Crystal & Symmetry & Method & Remark & Result \\
\hline
monoclinic WP$_2$ & - & PBE & - & unit cell volume (Z = 4) 178.5 Å³; volume per atom 14.87 Å³ \\
Nb$_6$CN$_5$ & #187 & PET-OMat-S (machine-learned potential) & - & unit cell volume 134.6 Å³; number of atoms in the cell 12 \\
AuZrPO$_5$ & #15 & PBEsol & - & unit cell volume 444.0 Å³; number of atoms in the cell 32 \\
Ti4GaC2O & P-6m2 & PBEsol & - & unit cell volume (Z = 1) 92.09 Å³; volume per atom 11.51 Å³ \\
Ga2RuO6 & Pbcn & r²SCAN & - & unit cell volume 360.7 Å³; number of formula units Z 4; volume per atom 10.02 Å³ \\
HfTi2Cr2N5 & R-3m & PET-OMat-S (machine-learned potential) & not the ground state & unit cell volume (hexagonal axes, 30 atoms) 290.1 Å³ \\
TlInF$_3$ & #139 & PBEsol & - & unit cell volume 370.3 Å³; number of atoms in the cell 20; volume per atom 18.52 Å³ \\
TiMo$_2$Ir & #216 & LDA & - & unit cell volume 234.8 Å³; number of atoms in the cell 16; volume per atom 14.67 Å³ \\
Ti$_4$VIr$_3$ & #139 & r²SCAN & - & unit cell volume 234.7 Å³; number of atoms in the cell 16; volume per atom 14.67 Å³ \\
RbSiN2H & Pca21 & r²SCAN+rVV10 & - & unit cell volume (Z = 4) 251.4 Å³; volume per atom 12.57 Å³ \\
BaZrO$_2$I$_2$ & #99 & PBE+D3(BJ) & - & unit cell volume (6 atoms) 147.4 Å³ \\
Fe2Ge & Pbcm & r²SCAN & - & unit cell volume 152.2 Å³; number of formula units Z 4 \\
SrCd$_4$O$_5$ & #12 & MACE-MPA-0 (machine-learned potential) & - & unit cell volume 286.8 Å³; number of atoms in the cell 20 \\
V2FeBeP2 & Pccm & r²SCAN+rVV10 & - & unit cell volume 133.2 Å³; number of atoms in the cell 12; volume per atom 11.10 Å³ \\
CdMg3S4 & Amm2 & PW91 & - & unit cell volume (16 atoms) 406.0 Å³ \\
LiBe$_2$(BO$_3$)F$_2$ & #9 & r²SCAN & - & unit cell volume 332.3 Å³; number of atoms in the cell 36; volume per atom 9.230 Å³ \\
NbMoS2Se2 & P3m1 & rev-vdW-DF2 & - & unit cell volume (Z = 1) 119.7 Å³ \\
InGaAs$_2$ & #8 & r²SCAN+rVV10 & - & unit cell volume 403.7 Å³; number of formula units Z 4 \\
TaCu$_2$Al & #123 & HSE06 & - & unit cell volume (Z = 1) 57.32 Å³ \\
NaTiCl$_5$ & #1 & r²SCAN+U & - & unit cell volume (14 atoms) 431.9 Å³ \\
SrCuScTe$_2$S & #63 & r²SCAN & - & unit cell volume (24 atoms) 598.6 Å³ \\
Mg$_2$PAs$_3$ & #36 & PET-OMAD-S (machine-learned potential) & - & unit cell volume 581.1 Å³; number of atoms in the cell 24 \\
Zr$_2$Ru & #139 & r²SCAN & - & unit cell volume 114.4 Å³; number of formula units Z 2 \\
CaGe2O5 & P-1 & rigid-ion Morse (force field) & doubtful & unit cell volume (16 atoms) 189.1 Å³ \\